First-principles data

compound, symmetry, functional, remark, result
RbCdTiCl6, Cc, r²SCAN+U+rVV10, -, net moment per formula unit 1.00 μB
Ba3Bi4O12, Im-3m, DFT-r2SCAN, -, magnetic moment 0.00 μB per formula unit
TmCu4Au, F-43m, DFT-r2SCAN, 4f moments left out, total spin moment 0.00 μB/formula unit
Ni2AuAg3, P4/mmm, optB88-vdW, -, total magnetic moment 0.46 μB/formula unit
WReS2Se2, P-6m2, PBE+D3(BJ), -, magnetic moment per formula unit 0.43 μB
Nb18N19, Pmm2, DFT-r2SCAN, -, net moment 0.00 μB/formula unit
Mo4P3Te2, R3m, optB88-vdW, -, magnetic moment per formula unit 0.00 μB
Ba2SrNpO6, P21/c, r²SCAN+U, -, net moment per formula unit 0.00 μB
Ir2MoO7, Cmc21, r²SCAN+rVV10, the magnetic order is undecided, total magnetic moment per formula unit 0.05 μB
Na4BaCu3F12, Im-3, DFT-r2SCAN, -, magnetic moment per formula unit 3.0 μB
Mn2RuRh, P4/mmm, DFT-r2SCAN, -, net magnetic moment per formula unit 7.22 μB
CoNiCu2, I-4m2, DFT-PBEsol, another spin order may be lower, magnetic moment 2.10 μB/formula unit
GaAlSe3, Cc, r²SCAN+rVV10, -, magnetic moment 0.00 μB/formula unit
Tb4Mn3GeO14, R-3m, r²SCAN+rVV10, 4f moments left out; the magnetic order is undecided, total spin moment 9.00 μB per formula unit
Co3RhAl4, P4/mmm, DFT-r2SCAN, -, net magnetic moment 0.26 μB per formula unit
MnSbO4, C2221, PBE+U, another spin order may be lower, magnetic moment 4.00 μB per formula unit